Calculated properties

Compound  Space group  Functional  Result
Ba$_{2}$PAt  R$\bar{3}$m, #166  r2SCAN+rVV10  unit-cell volume (hexagonal axes) 493.0 Å³; number of formula units Z 3
Zr$_{3}$SeS  Cmcm, #63  PET-MAD-S 1.6 (machine-learned potential)  unit-cell volume (20 atoms) 423.5 Å³
TiIrRhIn  I-4m2  PET-OMAD-S (machine-learned potential)  unit-cell volume 122.7 Å³; number of formula units Z 2
RuWO$_{4}$  Cmmm, #65  PBE  unit-cell volume 133.3 Å³; number of formula units Z 2; volume per atom 11.11 Å³
Ni$_{4}$Sc$_{7}$Y$_{3}$  C2/m, #12  r²SCAN  unit-cell volume 602.8 Å³; number of formula units Z 2
PdIrCo$_{6}$  Fm$\bar{3}$m, #225  r²SCAN  unit-cell volume 385.6 Å³; number of formula units Z 4
SnLaMg  P4/nmm, #129  r2SCAN+SOC  unit-cell volume (6 atoms) 170.8 Å³
Pt$_{2}$SSe$_{3}$  P2$_{1}$/m, #11  rev-vdW-DF2  unit-cell volume 240.3 Å³; number of formula units Z 2
IrRh  Pmmm  RPBE  unit-cell volume 86.90 Å³; number of atoms in the cell 6
LaZnPO  P4/nmm  AM05  unit-cell volume (8 atoms) 140.8 Å³
lithium tetrachlorocuprate  C2/m, #12  r²SCAN  unit-cell volume (Z = 2) 268.2 Å³; volume per atom 19.16 Å³
Nb2SiGeSe2  P-4m2  r2SCAN+D3(BJ)  unit-cell volume 111.5 Å³; number of formula units Z 1; volume per atom 18.58 Å³
LaAuInGa2  Imm2  r²SCAN  unit-cell volume 221.4 Å³; number of atoms in the cell 10
Ga$_{3}$InAs$_{3}$P  Cm, #8  GFN1-xTB (tight binding)  unit-cell volume 382.5 Å³; number of atoms in the cell 16; volume per atom 23.91 Å³
B2 PdZr  Pm$\bar{3}$m, #221  r²SCAN  unit-cell volume 37.20 Å³; number of atoms in the cell 2
AlNb$_{4}$Ti$_{5}$  P4/mmm, #123  r2SCAN+SOC  unit-cell volume 171.7 Å³; number of atoms in the cell 10